{"compound": "bilayer with MgBr₂ on top of MoTeSe", "method": "r2SCAN+rVV10", "adhesion energy [meV/Å^2]": 12.1, "van der Waals gap [Å]": 3.55, "interface dipole barrier [eV]": -0.108}
{"compound": "bilayer with PbI₂ on top of BiTeI", "method": "r2SCAN+rVV10", "adhesion energy [meV/Å^2]": 8.91, "van der Waals gap [Å]": 3.75, "interface dipole barrier [eV]": -0.00936}